Simulation summary

r2SCAN+rVV10 gives Bi3Sr [Immm, orthorhombic] a plasma frequency of 5.29 eV, a rms Fermi velocity of 8.46 ×10⁵ m/s, a resistivity times mean free path of 15.9 ×10⁻¹⁶ Ω m², a lowest plasma frequency of 3.29 eV, a highest plasma frequency of 6.67 eV and a resistivity times mean free path along best axis of 10.1 ×10⁻¹⁶ Ω m².
r2SCAN gives Pt2ZrScCa [I-4m2, tetragonal] a plasma frequency of 3.12 eV, a rms Fermi velocity of 3.33 ×10⁵ m/s, a resistivity times mean free path of 18.0 ×10⁻¹⁶ Ω m², a lowest plasma frequency of 3.04 eV, a highest plasma frequency of 3.28 eV and a resistivity times mean free path along best axis of 16.3 ×10⁻¹⁶ Ω m².
r2SCAN gives SnNbZr [I4/mmm, tetragonal] a plasma frequency of 3.86 eV, a rms Fermi velocity of 4.91 ×10⁵ m/s, a resistivity times mean free path of 17.1 ×10⁻¹⁶ Ω m², a lowest plasma frequency of 3.43 eV, a highest plasma frequency of 4.05 eV and a resistivity times mean free path along best axis of 16.0 ×10⁻¹⁶ Ω m².
r2SCAN+rVV10 gives Bi2Sc2Ca2As [I4/mmm, tetragonal] a plasma frequency of 2.32 eV, a rms Fermi velocity of 2.98 ×10⁵ m/s, a resistivity times mean free path of 30.5 ×10⁻¹⁶ Ω m², a lowest plasma frequency of 0.93 eV, a highest plasma frequency of 2.77 eV and a resistivity times mean free path along best axis of 21.5 ×10⁻¹⁶ Ω m².
r2SCAN gives CdPd3H [Pm-3m, cubic] a plasma frequency of 5.34 eV, a rms Fermi velocity of 5.07 ×10⁵ m/s and a resistivity times mean free path of 10.7 ×10⁻¹⁶ Ω m².
r2SCAN gives AgPd6Sb [P4/mmm, tetragonal] a plasma frequency of 4.34 eV, a rms Fermi velocity of 3.94 ×10⁵ m/s, a resistivity times mean free path of 12.1 ×10⁻¹⁶ Ω m², a lowest plasma frequency of 4.29 eV, a highest plasma frequency of 4.44 eV and a resistivity times mean free path along best axis of 12.0 ×10⁻¹⁶ Ω m².
r2SCAN gives Ga7Zr3 [C2/m, monoclinic] a plasma frequency of 4.18 eV, a rms Fermi velocity of 5.43 ×10⁵ m/s, a resistivity times mean free path of 16.9 ×10⁻¹⁶ Ω m², a lowest plasma frequency of 3.91 eV, a highest plasma frequency of 4.37 eV and a resistivity times mean free path along best axis of 15.7 ×10⁻¹⁶ Ω m².
r2SCAN gives Ru19Sm5P12 [P-62m, hexagonal] a plasma frequency of 2.00 eV, a rms Fermi velocity of 2.34 ×10⁵ m/s, a resistivity times mean free path of 30.5 ×10⁻¹⁶ Ω m², a lowest plasma frequency of 1.24 eV, a highest plasma frequency of 2.99 eV and a resistivity times mean free path along best axis of 14.0 ×10⁻¹⁶ Ω m².